r²SCAN gives Mg₃IrSi₃ (C2/m, no. 12) an imaginary dielectric function ε2 (interband only) at 0.5 eV of 39, an imaginary dielectric function ε2 (interband only) at 0.75 eV of 31, an imaginary dielectric function ε2 (interband only) at 1 eV of 24, an imaginary dielectric function ε2 (interband only) at 1.25 eV of 19, an imaginary dielectric function ε2 (interband only) at 1.5 eV of 18 and an imaginary dielectric function ε2 (interband only) at 2 eV of 18.

r²SCAN gives Sc₃Pt (Pnma, no. 62) an imaginary dielectric function ε2 (interband only) at 3 eV of 9.3 and an imaginary dielectric function ε2 (interband only) at 5 eV of 7.8.